Calculated properties

compound	symmetry	case	functional	result
RbYSSe	R3m	-	DFT (LDA)	reciprocal of the direction-averaged inverse hole effective mass 0.460 m0
Te4O9	R-3	-	r2SCAN+rVV10 and r2SCAN	conduction-band Fröhlich electron–phonon coupling constant 2.50; electron polaron stabilization energy 155 meV; polaron mass for electrons 1.8 m0; mean polar LO phonon energy 61 meV
Pt4Sn	C2/c	neutral missing Pt atom (11-fold site), 30-atom host supercell	DFT (LDA)	DOS near EF (about ±0.4 eV) 0.625 states/eV per atom
Ba3Zn4Ge4	Immm	-	DFT-r2SCAN	ΔHf -0.5 eV atom⁻¹